DFT results

* Ag1 Ir1 Sn4 (No. 123): r2SCAN unit cell volume 140.1 Å³, number of formula units Z 1
* Cl1 Cs3 I2 (No. 164): MACE-MPA-0 (machine-learned potential) unit cell volume (6 atoms) 322.3 Å³, volume per atom 53.71 Å³
* Hf6 In2 S1 (No. 225): r2SCAN unit cell volume 773.3 Å³, number of atoms in the cell 36
* 2H-CuInO2 (P63/mmc): r2SCAN+rVV10 unit cell volume 108.3 Å³, number of formula units Z 2
* YBO2Se (Cmc21): r2SCAN unit cell volume (20 atoms) 388.1 Å³
* ordered Sn₀.₅Ge₀.₂₅Si₀.₂₅ (No. 160): PBEsol unit cell volume (hexagonal axes, 12 atoms) 338.8 Å³
* ordered InGa₀.₅Al₀.₅BAs₃ (No. 8): optB88-vdW unit cell volume 530.0 Å³, number of atoms in the cell 24
* GaN (gallium nitride): PBEsol unit cell volume 45.49 Å³, number of formula units Z 2
* AlBCO (P3m1): rev-vdW-DF2 unit cell volume (4 atoms) 39.34 Å³
* Cr1 Mo1 Na1 S4 (No. 10): PBE (remark: doubtful) unit cell volume (Z = 1) 140.1 Å³, volume per atom 20.02 Å³
* AgAu3Al4O8 (R-3m): PBEsol unit cell volume (hexagonal axes) 530.0 Å³, number of atoms in the cell 48
* As1 Nb2 P1 (No. 160): PBEsol unit cell volume (hexagonal axes) 199.5 Å³, number of formula units Z 3, volume per atom 16.63 Å³